Calculated properties

- (111) cubic Mg3Ni20B6 surface in #225: RPBE RPBE ΔE_ads(*C) 2.23 eV, RPBE ΔE_ads(*O) -0.37 eV, RPBE adsorption energy difference E_ads(C) − E_ads(O) 2.61 eV
- SrZn2F6 in P-31m, -2% uniaxial strain along [1-100]: DFT-PBEsol lowest zone-centre optic mode frequency (negative when imaginary) 94.77 cm⁻¹, one-third of the trace of the high-frequency dielectric tensor 2.321, directionally averaged long-wavelength refractive index 1.524
- cubic GdB6 in #221: vdW-DF3-opt2 bulk modulus 173 GPa [expt.: bulk modulus = 190 GPa (single crystal, 298 K, X-ray compression)]
- monoclinic Rb2Se2O7 in #15: DFT-r2SCAN wavenumber of the most intense infrared band 931 cm⁻¹, infrared intensity I_IR of the strongest IR-active phonon 734 km/mol, combined IR intensity of all vibrational modes 3314 km/mol, wavenumber of the highest-lying longitudinal polar phonon 986 cm⁻¹
- rhombohedral NbHSeS in #160: r2SCAN+rVV10 avg. Bader charge (Nb) 1.81 e, avg. Bader charge (H) -0.43 e, avg. Bader charge (Se) -0.59 e, avg. Bader charge (S) -0.80 e
- monoclinic Ta2V4FeIr in #6: PET-OMat-S (machine-learned potential) average volume per atom 14 A^3/atom
- MgLiVO4 in Cmcm, at 10 GPa: PET-OMAD-S+D3(BJ) (machine-learned potential) lowest zone-centre optic mode frequency (negative when imaginary) 94.47 cm⁻¹
- orthorhombic Mn(OH)Cl in #62: r2SCAN+U+rVV10 bulk modulus 41 GPa
- monoclinic InCrO4F in #12: DFT-r2SCAN effective mass of electrons 3.70 m₀
- cubic NiPdZnGa in #216: DFT-r2SCAN orbital-resolved DOS at E_F for Ni 3d (eV⁻¹ per Ni atom) 0.68, orbital-resolved DOS at E_F for Pd 4d (eV⁻¹ per Pd atom) 0.26, orbital-resolved DOS at E_F for Zn 3d (eV⁻¹ per Zn atom) 0.011, orbital-resolved DOS at E_F for Ga 4s (eV⁻¹ per Ga atom) 0.065, orbital-resolved DOS at E_F for Ga 4p (eV⁻¹ per Ga atom) 0.44
- orthorhombic KNa2Pu2O7 in #63: DFT-r2SCAN net spin magnetisation including spin-orbit coupling 4.70 μB per formula unit
- (010) monoclinic LuMoO4 surface in #15, outermost layer 2 O, subsurface Lu, from the bulk band edges: DFT-HSE06 surface electron affinity 4.7 eV
- triclinic GaC3H7S2 in #2: r2SCAN+rVV10 distance to the convex hull 113 meV atom⁻¹, atomization energy per atom 3.96 eV atom⁻¹, ρ_calc 2.04 g/cm³
- trigonal ordered Ba0.5Sr0.5AuGa in #164: DFT-r2SCAN interband contribution to ε_2 at 0.5 eV 51, interband contribution to ε_2 at 0.75 eV 26, interband contribution to ε_2 at 1 eV 17, interband contribution to ε_2 at 1.25 eV 16, interband contribution to ε_2 at 1.5 eV 18, interband contribution to ε_2 at 2 eV 11
- orthorhombic BaHo2ZnO5 in #62: r2SCAN shifted to the HSE06 gap (remark: 4f levels left out) direct absorption onset at α = 1 μm⁻¹ 5.35 eV, computed absorption onset relative to the band gap 0.67 eV, direct absorption onset at α = 10 μm⁻¹ 5.98 eV, direct optical absorption coefficient α at λ = 589 nm 0.00 per μm, ideal solar cell efficiency for a 0.5 μm thick absorber with direct absorption only 0.0 %
- TaSb3O8 in Pc: DFT-r2SCAN zz component of the Ta electric-field-gradient tensor in its principal axis system 21.8 ×10²¹ V/m², Ta quadrupolar asymmetry parameter η_Q 0.26, magnitude of the Ta quadrupole coupling constant 1671 MHz, highest nuclear quadrupole resonance frequency of tantalum 356 MHz
- (001) monoclinic Ca2Fe2N3 surface in #12: DFT-r2SCAN E_surf 1.1 J/m2
- tetragonal ordered CuIn0.5Al0.5S2 in #121, terbium-for-indium substitution, at the allowed chemical potentials that minimize its formation energy: r2SCAN with HSE06 band edges defect formation energy at the valence band maximum (q = 0) 0.81 eV
- Ba3CoN3 in P63/m: DFT-r2SCAN Fermi-level density of states 0.15 per eV per atom
- amorphous Al40O60, zinc interstitial, average over sites: DFT-HSE06 (remark: this method missed its lab check; a learned potential made the glass; only 1 of 6 sites gave a value) E_t − E_V, vertical transition +2 → +1 4.62 eV, vertical charge transition level below the CBM, charge +2 to +1 0.82 eV
- Sr2ScGaS5 in Cmc21, electrons: r2SCAN with spin–orbit coupling Seebeck coefficient S at T = 600 K and doping concentration 1e+18 cm⁻³ -577 uV/K, Seebeck coefficient S at T = 600 K and doping concentration 1e+19 cm⁻³ -380 uV/K, Seebeck coefficient S at T = 600 K and doping concentration 1e+20 cm⁻³ -196 uV/K, Seebeck coefficient S at T = 600 K and doping concentration 1e+21 cm⁻³ -57 uV/K
- tetragonal Cs2CdF5 in #123: DFT-r2SCAN formation energy per atom -2.4 eV atom⁻¹
- cubic double perovskite Sr2IrNiO6: TPSS net magnetization 0.5 μB per atom
- rhombohedral Ca3Cu7Al2 in #166: DFT-r2SCAN real part of the relative permittivity at 633 nm -10, absorptive part ε_2 of the complex permittivity for 633 nm light 10